DFT results

Crystal & Space group & Functional & Remark & Result \\
\hline
ZnHgS₂ & P3m1, trigonal & PET-OMat-S (machine-learned potential) & - & volume of the unit cell 93.67 Å³; number of formula units Z 1 \\
Mo₂SiN & P4/mmm, tetragonal & PET-OMat-S (machine-learned potential) & - & conventional cell volume (4 atoms) 52.23 Å³ \\
Sn₂TiTe₆ & P3̄m1, trigonal & optB88-vdW & - & cell volume V 289.7 Å³; number of atoms in the cell 9; volume per atom 32.19 Å³ \\
AuCu3-type ScIn₃ & - & optB86b-vdW & - & unit cell volume 90.64 Å³; number of formula units Z 1 \\
Si4GeSn3 & Cm & GFN1-xTB (tight binding) & - & conventional cell volume 406.4 Å³; number of atoms in the cell 16; volume per atom 25.40 Å³ \\
Mn₄C & Pm3̄m, cubic & r²SCAN & - & volume of the conventional unit cell (5 atoms) 63.90 Å³ \\
Zr₂Co & I4/mcm, tetragonal & HSE06+D3 & - & volume of the conventional unit cell 218.6 Å³; number of atoms in the cell 12 \\
TiTaMo₂ & P4mm, tetragonal & EAM (force field) & - & unit-cell volume 66.09 Å³; number of atoms in the cell 4; volume per atom 16.52 Å³ \\
Ag₂HgI₄ & I4̄, tetragonal & PET-OMat-S+D3(BJ) (machine-learned potential) & - & unit cell volume (Z = 2) 504.6 Å³ \\
Fe₂Cr₃O₁₂ & P2₁/c, monoclinic & r²SCAN+rVV10 & not the ground state & volume of the conventional unit cell 932.4 Å³; number of atoms in the cell 68 \\
ScTe₂As₃Se & R3m, rhombohedral & PBE+D3(BJ) & - & volume of the conventional unit cell (hexagonal axes) 495.9 Å³; number of atoms in the cell 21; volume per atom 23.62 Å³ \\
Sn4Se7 & R-3 & r²SCAN+rVV10 & - & conventional cell volume (hexagonal axes) 1776 Å³; number of formula units Z 6 \\
Nb3S3SeTe2 & Cm & r²SCAN+D3(BJ) & - & unit cell volume 407.8 Å³; number of atoms in the cell 18; volume per atom 22.65 Å³ \\
C₆H₉N₅Pd & P1̄, triclinic & r²SCAN+rVV10 & - & unit-cell volume 399.0 Å³; number of atoms in the cell 42 \\
TbPO4 & I41/amd & r²SCANh & - & unit cell volume 288.2 Å³; number of formula units Z 4 \\
ilmenite-type ZnTiO₃ & R3̄, rhombohedral & rigid-ion Morse (force field) & - & unit-cell volume (hexagonal axes, Z = 6) 310.7 Å³; volume per atom 10.36 Å³ \\
Cu3Co3Ni4 & P4mm & GGA-PBE & - & unit cell volume (10 atoms) 111.8 Å³; volume per atom 11.18 Å³ \\
CsPtSn & P4̄3m, cubic & r²SCAN & - & unit cell volume (12 atoms) 472.8 Å³; volume per atom 39.40 Å³ \\
NiVTe₂ & Pmna, orthorhombic & r²SCAN+rVV10 & - & unit cell volume (16 atoms) 350.2 Å³ \\
MoW₃Pt₄ & Fmm2, orthorhombic & GGA-PBEsol & - & cell volume V (32 atoms) 480.1 Å³ \\
VNi₇ & Fm3̄m, cubic & HSE06 & doubtful & unit cell volume 366.6 Å³; number of atoms in the cell 32 \\
Zn₃S₂Se & R3, rhombohedral & PET-MAD-S 1.6+D3(BJ) (machine-learned potential) & - & cell volume (hexagonal axes) 730.5 Å³; number of formula units Z 6 \\
Zr₃Co₂Au & P4/mmm, tetragonal & GGA-PBEsol & - & cell volume V 99.97 Å³; number of atoms in the cell 6 \\
Sr₄AsI₅ & P2/m, monoclinic & vdW-DF-cx & - & volume of the conventional unit cell (10 atoms) 406.3 Å³ \\